Crystal & Space group & System & Theory & Remark & Result \\
\hline
DyMnO3 (dysprosium manganite) & Pnma, #62 & - & r2SCAN+U shifted to the HSE06 gap & - & refractive index at 589 nm (along a) 2.39; refractive index at 589 nm (along b) 2.27; refractive index at 589 nm (along c) 2.49 \\
cubic yttrium(III) oxide & Ia-3, #206 & defect pair of a substitutional Ge impurity at the Y site and a substitutional Zr impurity at the Y site & PBE0 & - & binding energy (positive if they attract) (Ge_Y(+1) + Zr_Y(+1) → Ge_Y–Zr_Y(+2)) -0.08 eV; binding energy (positive if they attract) (Ge_Y(-1) + Zr_Y(+1) → Ge_Y–Zr_Y(0)) 0.60 eV; binding energy (positive if they attract) (Ge_Y(-1) + Zr_Y(0) → Ge_Y–Zr_Y(-1)) 0.91 eV \\
CdAg2SiSSe3 & Cm, #8 & +1% isotropic strain within the (001) plane & DFT-HSE06 & - & calculated smallest direct gap 1.545 eV; energy relative to the unstrained cell 0.882 meV/atom; mean in-plane stress, positive in tension 0.556 GPa \\
ML ZrS3/Sb(0001) & - & - & r2SCAN+rVV10 & - & unrelaxed work of separation 0.304 J/m²; spacing 3.201 Å; work function of the contact 4.321 eV; change of vacuum level on adding the sheet 0.458 eV \\
Ni4ZrHf2Si4 & Immm, #71 & - & DFT-PBEsol & - & volume 13.8 Å³/atom \\
Sr3Fe2GeO9 & P-3m1 & - & r2SCAN+U & - & elastic constant (C11) 315 GPa; elastic constant (C12) 92.4 GPa; elastic constant (C13) 79.4 GPa; elastic constant (C33) 319 GPa; elastic constant (C44) 99.8 GPa; elastic constant (C14) 13.7 GPa \\
LuMn2Sn2 & I4/mmm & -4.5% biaxial strain in the (100) plane & DFT-HSE06 & not the ground state & density of states within about 0.2 eV of the Fermi level 0.526 states/eV per atom; largest spin moment on one atom 4.292 μB; energy relative to the unstrained cell 30.87 meV/atom; mean in-plane stress, positive in tension -4.984 GPa \\
Ca3Bi2Te6 & R-3m & - & HSE06 + spin-orbit coupling & - & electron mass in the lightest direction 0.13 m_e; electron mass in the heaviest direction 2.1 m_e; electron density of states mass 0.21 m_e; effective density of conduction states at 300 K 2.3e+18 per cm³; hole mass 0.32 m_e; hole mass in the lightest direction 0.21 m_e \\
LaSr3Te4 & Cmmm, #65 & - & r2SCAN+rVV10 & - & resistivity times mean free path along worst axis 43.2 ×10⁻¹⁶ Ω m² \\
Bi3Zr5 & P63/mcm, #193 & - & DFT-r2SCAN & - & net spin moment (with spin-orbit coupling) 1.09 μB per formula unit \\
antiferroelectric lead magnesium tungstate & - & absolute temperature 300 K & DFT-r2SCAN & - & lattice thermal conductivity within one 100 nm grain (a) 0.87 W/(m K); lattice thermal conductivity within one 100 nm grain (b) 1.4 W/(m K); lattice thermal conductivity within one 100 nm grain (c) 1.1 W/(m K) \\
TiTaF & Cm & - & r2SCAN+rVV10 & - & density 9.36 g/cm³ \\
CuIrNi2 & Cmmm, #65 & - & DFT-r2SCAN & - & nearest neighbours (Ni–Cu) 2.55 Å; nearest neighbours (Ni–Ir) 2.55 Å \\
Bi2OS2 & P4/nmm & electrons & HSE06 + spin-orbit coupling & - & Seebeck coefficient at 900 K (doping 1e+18 per cm³) -156 μV/K; Seebeck coefficient at 900 K (doping 1e+19 per cm³) -344 μV/K; Seebeck coefficient at 900 K (doping 1e+20 per cm³) -182 μV/K; Seebeck coefficient at 900 K (doping 1e+21 per cm³) -61 μV/K \\
CH/BiClTe vdW heterojunction & - & - & r2SCAN+rVV10 with HSE06 band edges & this method failed a lab check: barrier for holes & hole barrier from the lower sheet into the upper -0.554 eV \\
3C-SiC & F-43m & P on C's site, in the growth that favours it most & r2SCAN with HSE06 band edges & further charges may be stable & formation energy with Fermi level in mid gap 1.00 eV \\
PdW4V5 & P4/mmm, #123 & - & DFT-r2SCAN & - & calculated band gap 0.00 eV \\
MAX-phase niobium gallium carbide(10-11) surface & - & - & DFT-r2SCAN & - & surface energy 2.25 J/m2 \\
C15H11BrF3NO2S & P21, #4 & - & r2SCAN+rVV10 & - & energy above hull 357 meV/atom; cohesive energy 4.93 eV/atom; density 1.80 g/cm³ \\
CrAl3S6 & R3, #146 & absolute temperature 600 K & DFT-r2SCAN & - & median free path (heat carriers) 14 nm; median speed (heat carriers) 3.9 km/s; median lifetime (heat carriers) 3.3 ps \\
CdMgAs4 & P2221, #17 & superlattice, 2/2 stacking & DFT-PBEsol & doubtful & mean electronic relative permittivity 13.34; mean lattice thermal conductivity at 300 K 2.515 W/(m K); mean lattice thermal conductivity at 300 K with a single isotope of each element 2.530 W/(m K); long-wavelength refractive index (mean over directions) 3.653 \\
Tm2SiO5 & P21/c & at 300 K & DFT-r2SCAN & - & median speed (heat carriers along the best direction) 2.6 km/s; median lifetime (heat carriers along the best direction) 11 ps \\
GaMnCr4 & C2/m, #12 & - & DFT-r2SCAN & - & net moment 0.00 μB/atom \\
Ga3MgCa2 & Cm, #8 & - & DFT-r2SCAN & - & states at the Fermi level per eV per atom of its element (Ca 3d) 0.28; states at the Fermi level per eV per atom of its element (Ga 4s) 0.023; states at the Fermi level per eV per atom of its element (Ga 4p) 0.34 \\
PdSr2H4 & Pnma, #62 & - & DFT-r2SCAN & - & electron mass (along a) 0.58 m_e; electron mass (along b) 0.62 m_e; electron mass (along c) 2.1 m_e \\
GaAlBaB2O7 & R3, #146 & +1.2% uniaxial strain parallel to [11-20] & HSE06+BSE & - & binding energy of the lowest direct exciton 1.336 eV; energy of the lowest bright exciton 4.793 eV; refractive index at 589 nm with excitons 1.672 \\
SnRh2Ce & Amm2, #38 & - & DFT-r2SCAN & - & mean Bader basin volume (Ce) 18.4 Å³; mean Bader basin volume (Rh) 19.3 Å³; mean Bader basin volume (Sn) 20.1 Å³ \\
Mo2AlC & R-3m & on the lattice of Ti2AlC & PET-OMat-S (machine-learned potential) & - & lowest optical phonon at the zone centre (negative if imaginary) 133.5 cm⁻¹ \\
PdNiRh4Mn2 & Cmmm, #65 & - & DFT-r2SCAN & doubtful: it includes the strain energy of another functional's geometry & energy of formation -0.16 eV/atom \\
Mn4TaTi & F-43m, #216 & - & DFT-r2SCAN & - & quadrupole coupling size (Ta) 79.8 MHz; highest NQR line (Ta) 17.1 MHz; field gradient Vzz (Mn) -1.78 ×10²¹ V/m²; field gradient's asymmetry (Mn) 0.06; quadrupole coupling size (Mn) 14.2 MHz; highest NQR line (Mn) 4.27 MHz \\
AgBF4 (silver fluoroborate) & Pnma, #62 & - & DFT-r2SCAN & without LO-TO splitting & top optical phonon 1154 cm-1 \\
Ca2Ni4PtGe3 & P-4m2 & - & DFT-r2SCAN & - & states at Fermi level with spin-orbit coupling 0.76 per eV per atom \\